Simulation summary

* monoclinic Li$_2$Hg$_2$GeTe$_5$ (C2, no. 5): DFT-HSE06 unit cell volume (Z = 2) 644.0 Å³, volume per atom 32.20 Å³
* orthorhombic InLa$_2$ (Cmcm, no. 63): PET-MAD-S 1.6 (machine-learned potential) (remark: doubtful: it relaxed to a cell whose proportions differ from the given one's by over 8%) unit cell volume 384.4 Å³, number of atoms in the cell 12, volume per atom 32.04 Å³
* tetragonal BaPtSi$_3$ (I4mm, no. 107): DFT-r2SCAN unit cell volume 197.4 Å³, number of atoms in the cell 10
* rhombohedral In$_4$Sn$_2$Bi (R$\bar{3}$m, no. 166): DFT-r2SCAN unit cell volume (hexagonal axes) 580.6 Å³, number of atoms in the cell 21, volume per atom 27.65 Å³
* cubic PuIn$_2$ (Fd$\bar{3}$m, no. 227): HISS unit cell volume (Z = 8) 606.6 Å³
* tetragonal MgFeGe (P4/nmm, no. 129): revTPSS unit cell volume 92.82 Å³, number of formula units Z 2
* trigonal Li$_2$Ca$_3$Zn$_2$P$_4$ (P$\bar{3}$m1, no. 164): r2SCAN+rVV10 unit cell volume 208.0 Å³, number of formula units Z 1, volume per atom 18.91 Å³
* rhombohedral In$_2$S$_3$ (indium sulfide) (R3m, no. 160): r2SCAN+rVV10 unit cell volume (hexagonal axes, 15 atoms) 359.8 Å³
* trigonal AuOBr (P3m1, no. 156): r2SCAN+rVV10 unit cell volume 179.3 Å³, number of formula units Z 3
* tetragonal Zr$_2$Ni (I4/mcm, no. 140): DFT-PBEsol unit cell volume (Z = 4) 212.3 Å³, volume per atom 17.70 Å³
* Fe2Ga2Ge3 (I4/mmm): DFT-r2SCAN unit cell volume (Z = 6) 667.4 Å³
* baddeleyite (zirconia): DFT-PBEsol unit cell volume (12 atoms) 139.8 Å³
* Li2MgSnSe3S (P1): optB88-vdW unit cell volume 204.3 Å³, number of atoms in the cell 8
* Ba₂SrCaIn₂Sb₂O₁₂ (No. 1): DFT-HSE06 unit cell volume 272.2 Å³, number of formula units Z 1, volume per atom 13.61 Å³
* BaCu2HfSe4 (I222): DFT-r2SCAN unit cell volume 434.9 Å³, number of formula units Z 2, volume per atom 27.18 Å³
* orthorhombic Cu$_2$Ag$_2$In$_3$Sn (Pmm2, no. 25): DFT-PBE unit cell volume (Z = 1) 162.5 Å³
* cubic Ce$_3$Ni$_6$Si$_2$ (Im$\bar{3}$m, no. 229): DFT-r2SCAN unit cell volume 674.5 Å³, number of formula units Z 4
* RbKSrCr2O8 (R3m): DFT-HSE06 unit cell volume (hexagonal axes) 617.1 Å³, number of atoms in the cell 39
* monoclinic Fe$_2$Pd$_8$Cu (C2/m, no. 12): DFT-r2SCAN unit cell volume (22 atoms) 314.8 Å³
* C4H12Cu3Mo2N2O10 (P-1): r2SCAN+U+rVV10 unit cell volume (Z = 1) 292.4 Å³
* monoclinic Ba$_2$SrAl$_2$As$_4$ (C2/m, no. 12): PET-OMat-S (machine-learned potential) unit cell volume 520.3 Å³, number of atoms in the cell 18, volume per atom 28.90 Å³
* orthorhombic Pb$_2$STe (Pmm2, no. 25): MACE-MPA-0 (machine-learned potential) unit cell volume 130.3 Å³, number of formula units Z 1, volume per atom 32.58 Å³
* Sc2Te3 (P21/m): DFT-r2SCAN unit cell volume 306.7 Å³, number of formula units Z 2
* trigonal PtNiCu (P3m1, no. 156): DFT-PBE unit cell volume 39.37 Å³, number of formula units Z 1, volume per atom 13.12 Å³
* monoclinic Cd$_2$Zn$_4$S$_3$Te$_2$Se (Cm, no. 8): MACE-MPA-0 (machine-learned potential) unit cell volume (Z = 2) 619.1 Å³, volume per atom 25.80 Å³
* orthorhombic Hf$_6$NbCr$_2$In$_3$ (Cmmm, no. 65): MS0 unit cell volume (24 atoms) 463.2 Å³, volume per atom 19.30 Å³
* hexagonal PtNi$_2$Cu (P$\bar{6}$m2, no. 187): DFT-PBE unit cell volume (4 atoms) 50.78 Å³, volume per atom 12.70 Å³
* La3Au5Si2 (P-6m2): DFT-r2SCAN unit cell volume (Z = 5) 1167 Å³
* CdHgSSe (P3m1): vdW-DF unit cell volume 232.7 Å³, number of formula units Z 2, volume per atom 29.08 Å³
* tetragonal Na$_3$WO$_4$Cl (P4/nmm, no. 129): vdW-DF2 unit cell volume (18 atoms) 310.3 Å³
* NbZr2C2 (Immm): GAM unit cell volume (10 atoms) 144.8 Å³
* Pr2TmCuS5 (Cmc21): DFT-r2SCAN unit cell volume 771.5 Å³, number of formula units Z 4